When electrons in the conduction band of kesterite ZnAg2GeSe4 is calculated with HSE06+SOC, the largest ratio of power factor to scattering time at 900 K with a thermopower of at least 100 μV/K in magnitude is 6.7 ×10¹⁰ W/(m K² s).
When electrons in Al2SiS in I-42d is calculated with HSE06+SOC, the largest ratio of power factor to scattering time at 300 K is 5.0 ×10¹⁰ W/(m K² s), the largest ratio of power factor to scattering time at 600 K is 18 ×10¹⁰ W/(m K² s) and the largest ratio of power factor to scattering time at 900 K is 35 ×10¹⁰ W/(m K² s).
We ran r²SCAN+SOC on electrons in the conduction band of monoclinic AlAuTe in No. 12 (remark: The undoped crystal's own electrons and holes change the coefficient by 10 μV/K or more up to 10²¹ per cm³ at 300 K, up to 10²¹ at 600 K and up to 10²¹ at 900 K, and the second set's often at heavier doping and lower temperature too. Those values hang on the overlap, and on giving electrons and holes the same relaxation time. r2SCAN can close a real gap. HSE06 gives these bands no gap) and found that its largest ratio of power factor to scattering time at 300 K is 5.4 ×10¹⁰ W/(m K² s), its largest ratio of power factor to scattering time at 600 K is 20 ×10¹⁰ W/(m K² s) and its largest ratio of power factor to scattering time at 900 K is 36 ×10¹⁰ W/(m K² s).
We ran r²SCAN+SOC on p-type conduction in monoclinic Ge2TeS2 in No. 9 and found that its largest ratio of power factor to scattering time at 300 K is 10 ×10¹⁰ W/(m K² s), its largest ratio of power factor to scattering time at 600 K is 24 ×10¹⁰ W/(m K² s) and its largest ratio of power factor to scattering time at 900 K is 33 ×10¹⁰ W/(m K² s).
When electrons in the conduction band of trigonal Ge2Sb2Se5 in No. 164 is calculated with r²SCAN+SOC (remark: The undoped crystal's own electrons and holes change the coefficient by 10 μV/K or more up to 10²⁰ per cm³ at 300 K, up to 10²⁰ at 600 K and up to 10²¹ at 900 K, and the second set's often at heavier doping and lower temperature too. Those values hang on the overlap, and on giving electrons and holes the same relaxation time. r2SCAN can close a real gap. HSE06 gives these bands no gap), the largest ratio of power factor to scattering time at 300 K is 7.6 ×10¹⁰ W/(m K² s), the largest ratio of power factor to scattering time at 600 K is 18 ×10¹⁰ W/(m K² s) and the largest ratio of power factor to scattering time at 900 K is 23 ×10¹⁰ W/(m K² s).
When p-type conduction in tetragonal SnCd2GeAs4 in No. 82 is calculated with HSE06+SOC, the largest ratio of power factor to scattering time at 300 K with a thermopower of at least 100 μV/K in magnitude is 5.2 ×10¹⁰ W/(m K² s) and the largest ratio of power factor to scattering time at 600 K with a thermopower of at least 100 μV/K in magnitude is 24 ×10¹⁰ W/(m K² s).
We ran r²SCAN+SOC on electrons in LuWO4Cl in P-1 and found that its largest ratio of power factor to scattering time at 300 K is 5.5 ×10¹⁰ W/(m K² s), its largest ratio of power factor to scattering time at 600 K is 13 ×10¹⁰ W/(m K² s) and its largest ratio of power factor to scattering time at 900 K is 17 ×10¹⁰ W/(m K² s).
When electrons in the conduction band of monoclinic SnPdSe3 in No. 12 is calculated with HSE06+SOC, the largest ratio of power factor to scattering time at 300 K is 6.0 ×10¹⁰ W/(m K² s), the largest ratio of power factor to scattering time at 600 K is 20 ×10¹⁰ W/(m K² s) and the largest ratio of power factor to scattering time at 900 K is 37 ×10¹⁰ W/(m K² s).
When electrons in the conduction band of tetragonal ZnNaP in No. 129 is calculated with HSE06+SOC, the largest ratio of power factor to scattering time at 300 K with a thermopower of at least 100 μV/K in magnitude is 5.4 ×10¹⁰ W/(m K² s) and the largest ratio of power factor to scattering time at 600 K with a thermopower of at least 100 μV/K in magnitude is 18 ×10¹⁰ W/(m K² s).
When p-type conduction in hexagonal SnAgHo in No. 186 is calculated with r²SCAN+SOC (remark: The undoped crystal's own electrons and holes change the coefficient by 10 μV/K or more up to 10²⁰ per cm³ at 300 K, up to 10²⁰ at 600 K and up to 10²¹ at 900 K, and the second set's often at heavier doping and lower temperature too. Those values, of which some even have their sign reversed, hang on the overlap, and on giving electrons and holes the same relaxation time. r2SCAN can close a real gap. In the DFT code and without spin-orbit coupling, HSE06 gives these bands no gap), the largest ratio of power factor to scattering time at 300 K is 0.38 ×10¹⁰ W/(m K² s), the largest ratio of power factor to scattering time at 600 K is 1.3 ×10¹⁰ W/(m K² s) and the largest ratio of power factor to scattering time at 900 K is 2.2 ×10¹⁰ W/(m K² s).
When electrons in the conduction band of cubic Al3Ho in No. 221 is calculated with HSE06, the largest ratio of power factor to scattering time at 900 K is 0.023 ×10¹⁰ W/(m K² s).
When p-type conduction in trigonal InLaTeO6 in No. 149 is calculated with r²SCAN+SOC, the largest ratio of power factor to scattering time at 300 K is 19 ×10¹⁰ W/(m K² s), the largest ratio of power factor to scattering time at 600 K is 22 ×10¹⁰ W/(m K² s) and the largest ratio of power factor to scattering time at 900 K is 21 ×10¹⁰ W/(m K² s).